Simulation summary

Ag$_2$SiTe$_2$Se in Imm2, #44, (100) surface plane / RPBE (remark: relaxed again to a volume 9% larger than its try's) / ΔE_H (RPBE) -0.03 eV / ΔE_OOH* (RPBE) 3.001 eV / ΔE_H* − ΔE_OOH* from RPBE -3.03 eV
TiNi$_4$As$_2$ in P4$_2$/mnm, #136, (211) surface plane / RPBE / ΔE_H (RPBE) -0.54 eV / ΔE_N (RPBE) -0.51 eV / RPBE adsorption energy of H relative to that of N -0.03 eV
NbSn$_2$ in Fddd, #70, (011) surface plane / RPBE / ΔE_H (RPBE) -0.18 eV / ΔE_OH* (RPBE) -0.955 eV / ΔE_H* − ΔE_OH* from RPBE 0.78 eV
Li$_5$Cu$_2$Ge$_2$ in P$\bar{3}$m1, #164, (0001) surface plane / RPBE / ΔE_H (RPBE) 0.45 eV / ΔE_OH* (RPBE) -0.67 eV / ΔE_H* − ΔE_OH* from RPBE 1.12 eV